Calculations on tetragonal Sr₃Ti₂O₇(001) covered by cubic magnesium aluminate (100) with r²SCAN+rVV10 yield a d_min (film–substrate) of 1.80 Å.

Calculations on niobium monoarsenide (space group No. 109) with r²SCAN + SOC (remark: The undoped crystal's own electrons and holes change the coefficient by 10 μV/K or more up to 10²⁰ per cm³ at 300 K, up to 10²⁰ at 600 K and up to 10²¹ at 900 K, and the second set's often at heavier doping and lower temperature too. Those values, of which some even have their sign reversed, hang on the overlap, and on giving electrons and holes the same relaxation time. r2SCAN can close a real gap. HSE06 gives these bands no gap) yield a Seebeck coefficient S of the undoped material at room temperature of -15 μV/K, a Seebeck coefficient S of the undoped material at 600 K of -9 μV/K and a Seebeck coefficient S of the undoped material at 900 K of -10 μV/K.